Simulation summary

Q: What does r2SCAN+rVV10 give for Mn3Br8 (space group C2/m)?
A: The theoretical density is 4.49 g/cc, the ΔE vs. competing phases is 23 meV per atom, the cohesive energy is 3.02 eV/atom and the D(EF) is 0.36 per eV per atom.